K2O2 [Cmce], electrons by r²SCAN + spin-orbit coupling -> thermoelectric power at 600 K and a carrier density of 1e+18 cm⁻³ -665 uV/K, thermoelectric power at 600 K and a carrier density of 1e+19 cm⁻³ -467 uV/K, thermoelectric power at 600 K and a carrier density of 1e+20 cm⁻³ -273 uV/K, thermoelectric power at 600 K and a carrier density of 1e+21 cm⁻³ -105 uV/K
ZnAl2Se2S2 [C2], valence-band holes by r²SCAN + spin-orbit coupling -> thermoelectric power at 600 K and a carrier density of 1e+18 cm⁻³ 720 uV/K, thermoelectric power at 600 K and a carrier density of 1e+19 cm⁻³ 522 uV/K, thermoelectric power at 600 K and a carrier density of 1e+20 cm⁻³ 325 uV/K, thermoelectric power at 600 K and a carrier density of 1e+21 cm⁻³ 134 uV/K
Na2P2S6 [P2_1/m], valence-band holes by HSE06 + spin-orbit coupling -> thermoelectric power at 600 K and a carrier density of 1e+18 cm⁻³ 766 uV/K, thermoelectric power at 600 K and a carrier density of 1e+19 cm⁻³ 568 uV/K, thermoelectric power at 600 K and a carrier density of 1e+20 cm⁻³ 370 uV/K, thermoelectric power at 600 K and a carrier density of 1e+21 cm⁻³ 176 uV/K
BaCa2Y6O12 [P-6], electrons by HSE06 + spin-orbit coupling -> thermoelectric power at 600 K and a carrier density of 1e+18 cm⁻³ -617 uV/K, thermoelectric power at 600 K and a carrier density of 1e+19 cm⁻³ -419 uV/K, thermoelectric power at 600 K and a carrier density of 1e+20 cm⁻³ -223 uV/K, thermoelectric power at 600 K and a carrier density of 1e+21 cm⁻³ -26 uV/K
MgHg3Te4 [P-43m], valence-band holes by HSE06 + spin-orbit coupling -> thermoelectric power at 600 K and a carrier density of 1e+18 cm⁻³ 506 uV/K, thermoelectric power at 600 K and a carrier density of 1e+19 cm⁻³ 353 uV/K, thermoelectric power at 600 K and a carrier density of 1e+20 cm⁻³ 170 uV/K, thermoelectric power at 600 K and a carrier density of 1e+21 cm⁻³ 59 uV/K
K2ZrGe2O7 [C2/c], valence-band holes by HSE06 + spin-orbit coupling -> thermoelectric power at 600 K and a carrier density of 1e+18 cm⁻³ 796 uV/K, thermoelectric power at 600 K and a carrier density of 1e+19 cm⁻³ 597 uV/K, thermoelectric power at 600 K and a carrier density of 1e+20 cm⁻³ 400 uV/K, thermoelectric power at 600 K and a carrier density of 1e+21 cm⁻³ 207 uV/K
AgHgPS4 [Pc], conduction electrons by r²SCAN + spin-orbit coupling -> thermoelectric power at 600 K and a carrier density of 1e+18 cm⁻³ -444 uV/K, thermoelectric power at 600 K and a carrier density of 1e+19 cm⁻³ -252 uV/K, thermoelectric power at 600 K and a carrier density of 1e+20 cm⁻³ -103 uV/K, thermoelectric power at 600 K and a carrier density of 1e+21 cm⁻³ -68 uV/K
Ba2SrTe3 [P-3m1], holes by HSE06 + spin-orbit coupling -> thermoelectric power at 600 K and a carrier density of 1e+18 cm⁻³ 559 uV/K, thermoelectric power at 600 K and a carrier density of 1e+19 cm⁻³ 362 uV/K, thermoelectric power at 600 K and a carrier density of 1e+20 cm⁻³ 177 uV/K, thermoelectric power at 600 K and a carrier density of 1e+21 cm⁻³ 53 uV/K
cubic perovskite strontium germanate, valence-band holes by HSE06 + spin-orbit coupling -> thermoelectric power at 600 K and a carrier density of 1e+18 cm⁻³ 787 uV/K, thermoelectric power at 600 K and a carrier density of 1e+19 cm⁻³ 589 uV/K, thermoelectric power at 600 K and a carrier density of 1e+20 cm⁻³ 391 uV/K, thermoelectric power at 600 K and a carrier density of 1e+21 cm⁻³ 200 uV/K
Ca6ZrS8 [Fm-3m], holes by r²SCAN + spin-orbit coupling -> thermoelectric power at 600 K and a carrier density of 1e+18 cm⁻³ 690 uV/K, thermoelectric power at 600 K and a carrier density of 1e+19 cm⁻³ 492 uV/K, thermoelectric power at 600 K and a carrier density of 1e+20 cm⁻³ 300 uV/K, thermoelectric power at 600 K and a carrier density of 1e+21 cm⁻³ 134 uV/K
Li4RhH5 [I4/mmm], valence-band holes by r²SCAN + spin-orbit coupling (remark: The undoped crystal's own electrons and holes change the coefficient by 10 μV/K or more up to 10²¹ per cm³ at 300 K, up to 10²¹ at 600 K and up to 10²¹ at 900 K, and the second set's often at heavier doping and lower temperature too. Those values, of which some even have their sign reversed, hang on the overlap, and on giving electrons and holes the same relaxation time. r2SCAN can close a real gap) -> thermoelectric power at 600 K and a carrier density of 1e+18 cm⁻³ -1 uV/K, thermoelectric power at 600 K and a carrier density of 1e+19 cm⁻³ -2 uV/K, thermoelectric power at 600 K and a carrier density of 1e+20 cm⁻³ -2 uV/K, thermoelectric power at 600 K and a carrier density of 1e+21 cm⁻³ -2 uV/K
LiSO3F (lithium fluorosulfonate) [C2/m], valence-band holes by HSE06 + spin-orbit coupling (remark: The holes are so heavy that they may hop rather than move in bands, which the calculation assumes) -> thermoelectric power at 600 K and a carrier density of 1e+18 cm⁻³ 808 uV/K, thermoelectric power at 600 K and a carrier density of 1e+19 cm⁻³ 610 uV/K, thermoelectric power at 600 K and a carrier density of 1e+20 cm⁻³ 411 uV/K, thermoelectric power at 600 K and a carrier density of 1e+21 cm⁻³ 215 uV/K